Simulation summary

According to r²SCAN, Mg$_{3}$Ti$_{5}$C$_{2}$O$_{4}$ [R3m] has a volume of 10.9 Å³/atom.

According to r²SCAN, Cs$_{2}$MgBr$_{4}$ [Fd$\bar{3}$m] has a volume of 43.6 Å³/atom.

According to r²SCAN, Cs$_{2}$SbCl$_{6}$ [C2/m] has a density of 3.45 g/cm³, an energy above competing phases of 15 meV/atom and a cohesive energy of 2.91 eV/atom.

Experimentally, LaB4 (P4/mbm) has a density of 5.4 g/cm³ (tetragonal). At the PBE level, LaB$_{4}$ [P4/mbm] shows a density of 5.41 g/cm³, an energy above competing phases of -32 meV/atom, a cohesive energy of 6.41 eV/atom and a states at Fermi level of 0.12 per eV per atom.